First-principles data

## tetragonal ErFe₂B₂ [No. 139]
r²SCAN results
total magnetic moment μ_tot excluding 4f electrons: 3.22 μB per formula unit
magnetic polarization J with 4f moments omitted: 0.66 T
P(EF) in % without 4f magnetic moments: 29